Computed values

DFT-PBE predicts that Ga2Al2SbAs3 (R3m, rhombohedral) has a volume of the conventional unit cell (hexagonal axes) of 602.6 Å³ and a number of formula units Z of 3.
DFT-r2SCAN gives SrTiIr (P4/nmm, tetragonal) a volume of the conventional unit cell of 153.8 Å³ and a number of atoms in the cell of 6.
DFT-r2SCAN predicts that NaCaTi2VSiO10 (P2_1, monoclinic) has a volume of the conventional unit cell of 382.1 Å³ and a number of formula units Z of 2.
r²SCAN+rVV10 gives Cs4KAu3Cl2 (P4mm, tetragonal) a volume of the conventional unit cell (Z = 1) of 340.7 Å³ and a volume per atom of 34.07 Å³.
DFT-r2SCAN predicts that Li2Ti4O7(OH) (Pc, monoclinic) has a volume of the conventional unit cell (Z = 2) of 304.5 Å³ and a volume per atom of 10.15 Å³.
DFT-r2SCAN gives Nb3WNi4Ge4 (Pm, monoclinic) a volume of the conventional unit cell (12 atoms) of 167.3 Å³ and a volume per atom of 13.94 Å³.
r²SCAN+rVV10 predicts that BaLa2S4 (Cmcm, orthorhombic) has a volume of the conventional unit cell (Z = 4) of 814.5 Å³.
MACE-MPA-0 (machine-learned potential) predicts that TiMnAg6 (P4/mmm, tetragonal) has a volume of the conventional unit cell of 141.4 Å³ and a number of formula units Z of 1.
DFT-r2SCAN gives La5Ni2Al3 (Cmcm, orthorhombic) a volume of the conventional unit cell of 1023 Å³ and a number of atoms in the cell of 40.
rev-vdW-DF2 gives ceria (ceric oxide) (Fm-3m, cubic) a volume of the conventional unit cell (12 atoms) of 163.1 Å³ and a volume per atom of 13.59 Å³.
vdW-DF-C09 gives Ag7In (Fm-3m, cubic) a volume of the conventional unit cell (Z = 4) of 557.1 Å³ and a volume per atom of 17.41 Å³.
DFT-HSE06 gives BaCd2Sb2 (Fmmm, orthorhombic) a volume of the conventional unit cell of 623.4 Å³ and a number of atoms in the cell of 20.
DFT-r2SCAN gives Fe4AlSi3 (R3, rhombohedral) a volume of the conventional unit cell (hexagonal axes, 24 atoms) of 272.4 Å³.
OFR2 predicts that cubic molybdenum monocarbide has a volume of the conventional unit cell of 82.73 Å³ and a number of atoms in the cell of 8.
MACE-MPA-0 (machine-learned potential) gives triple perovskite barium cobalt tantalate a volume of the conventional unit cell of 213.4 Å³ and a number of atoms in the cell of 15.
mBEEF gives GaAl5Sb3As3 (P3m1) a volume of the conventional unit cell of 312.9 Å³ and a number of atoms in the cell of 12.
DFT (LDA) predicts that TlIn4Br3I2 (C2/m, monoclinic) has a volume of the conventional unit cell of 697.0 Å³ and a number of formula units Z of 2.
PET-MAD-S 1.6+D3(BJ) (machine-learned potential) gives imiterite (Ag2HgS2) (P21/c) a volume of the conventional unit cell (Z = 2) of 202.1 Å³ and a volume per atom of 20.21 Å³.
DFT-HSE06 gives bismuth indate (Pnma, orthorhombic) a volume of the conventional unit cell of 273.3 Å³, a number of atoms in the cell of 20 and a volume per atom of 13.67 Å³.
DFT-PBE predicts that B2 YRh (Pm-3m, cubic) has a volume of the conventional unit cell (2 atoms) of 40.43 Å³.
PET-OMat-S (machine-learned potential) predicts that Fe2CoNi (Pmmm, orthorhombic) has a volume of the conventional unit cell of 45.03 Å³ and a number of formula units Z of 1.
r²SCAN+rVV10 gives UHfS4 (Imma) a volume of the conventional unit cell (24 atoms) of 627.1 Å³.
PET-MAD-S 1.6 (machine-learned potential) predicts that CdZnS2 (P3m1, trigonal) has a volume of the conventional unit cell of 178.9 Å³ and a number of formula units Z of 2.
DFT-r2SCAN gives In3Se2 (R-3m, rhombohedral) a volume of the conventional unit cell (hexagonal axes, 15 atoms) of 404.6 Å³.
PET-MAD-S 1.6 (machine-learned potential) predicts that Hg2SeTe (R3m, rhombohedral) has a volume of the conventional unit cell (hexagonal axes) of 391.9 Å³, a number of atoms in the cell of 12 and a volume per atom of 32.66 Å³.
DFT-PBEsol gives SrRh3Sn2 (P6mm, hexagonal) a volume of the conventional unit cell of 120.0 Å³ and a number of formula units Z of 1.
SCAN gives TiMo2N (P4/nmm, tetragonal) a volume of the conventional unit cell of 101.9 Å³ and a number of formula units Z of 2.
DFT (LDA) predicts that tiemannite (mercury(II) selenide) has a volume of the conventional unit cell (Z = 4) of 222.9 Å³ and a volume per atom of 27.86 Å³.
DFT-r2SCAN gives Mn4RuAl5 (P4/m) a volume of the conventional unit cell of 137.9 Å³ and a number of atoms in the cell of 10.
DFT-r2SCAN gives MoCoGa (F-43m, cubic) a volume of the conventional unit cell of 173.9 Å³, a number of atoms in the cell of 12 and a volume per atom of 14.49 Å³.
DFT-r2SCAN predicts that TaNb3As2P2 (Cm, monoclinic) has a volume of the conventional unit cell of 267.2 Å³, a number of atoms in the cell of 16 and a volume per atom of 16.70 Å³.
PET-OMat-S (machine-learned potential) predicts that aluminium arsenide has a volume of the conventional unit cell of 188.4 Å³, a number of atoms in the cell of 8 and a volume per atom of 23.56 Å³.